Compound	Symmetry	Theory	Remark	Result
Cs4RbKP2 (cesium rubidium potassium phosphide)	No. 189	DFT (PBEsol)	-	unit cell volume 980.9 Å³; number of formula units Z 3; volume per atom 40.87 Å³
Ta-Al-Bi compound Ta3Al3Bi4	No. 123	r²SCAN+rVV10	-	unit-cell volume 231.9 Å³; number of formula units Z 1; volume per atom 23.19 Å³
BiF3	Cmcm	HSE06+D3	doubtful: two programs disagree under rVV10	volume of the unit cell (16 atoms) 219.0 Å³
KBaNiF7	P21	r²SCAN+U	-	unit cell volume 345.0 Å³; number of atoms in the cell 20